Calculated properties

crystal, space group, method, result
Ag8Sb, "I4/mmm, No. 139", DFT (r2SCAN), nearest neighbours (Ag–Ag) 2.85 Å; nearest neighbours (Ag–Sb) 2.97 Å
Hf4Ni4Si7, "I4/mmm, No. 139", DFT (r2SCAN), nearest neighbours (Si–Si) 2.34 Å; nearest neighbours (Ni–Si) 2.37 Å; nearest neighbours (Hf–Si) 2.69 Å
MgHgCdS3, "Imm2, No. 44", DFT (PBEsol), transverse speed of sound in a polycrystal 1.850 km/s; elastic Debye temperature 214.8 K
LaScMn2Si2C, "Cm, No. 8", DFT (r2SCAN), field gradient Vzz (La) 3.99 ×10²¹ V/m²; field gradient's asymmetry (La) 0.76; quadrupole coupling size (La) 19.9 MHz; highest NQR line (La) 4.00 MHz; field gradient Vzz (Sc) -2.09 ×10²¹ V/m²; field gradient's asymmetry (Sc) 0.50